crystal; symmetry; functional; result
hexagonal Cu1 Nb1; No. 194; HISS; "conventional cell volume 64.87 Å³; number of formula units Z 2; volume per atom 16.22 Å³"
Mn5Pt3Ni2; P4/mmm; PET-OMat-S (machine-learned potential); "unit cell volume (10 atoms) 139.0 Å³; volume per atom 13.90 Å³"